{"compound": "AuGe13Si17P", "space_group": "Pm", "method": "DFT-r2SCAN", "K0 [GPa]": 85}
{"compound": "K2SnSb2", "space_group": "Ibam", "method": "r²SCAN+rVV10", "K0 [GPa]": 18}